r²SCAN gives Sc3GaO6 (space group R-3) a per-axis rms displacement of Sc atoms from equilibrium at 298 K of 0.061 angstrom, a per-axis rms displacement of Ga atoms from equilibrium at 298 K of 0.060 angstrom and a per-axis rms displacement of O atoms from equilibrium at 298 K of 0.070 angstrom.
r2SCAN+U gives Ni3Mo2O8(TeO3) (space group C2/m) a per-axis rms displacement of Ni atoms from equilibrium at 298 K of 0.072 angstrom, a per-axis rms displacement of Mo atoms from equilibrium at 298 K of 0.064 angstrom, a per-axis rms displacement of Te atoms from equilibrium at 298 K of 0.071 angstrom and a per-axis rms displacement of O atoms from equilibrium at 298 K of 0.088 angstrom.
r²SCAN gives SrYCuSe2S (space group Cmcm) a per-axis rms displacement of Sr atoms from equilibrium at 298 K of 0.113 angstrom, a per-axis rms displacement of Y atoms from equilibrium at 298 K of 0.087 angstrom, a per-axis rms displacement of Cu atoms from equilibrium at 298 K of 0.118 angstrom, a per-axis rms displacement of Se atoms from equilibrium at 298 K of 0.092 angstrom and a per-axis rms displacement of S atoms from equilibrium at 298 K of 0.087 angstrom.
r²SCAN gives tetragonal Ba2MgSi2O7 a per-axis rms displacement of Ba atoms from equilibrium at 298 K of 0.085 angstrom, a per-axis rms displacement of Mg atoms from equilibrium at 298 K of 0.079 angstrom, a per-axis rms displacement of Si atoms from equilibrium at 298 K of 0.071 angstrom and a per-axis rms displacement of O atoms from equilibrium at 298 K of 0.094 angstrom.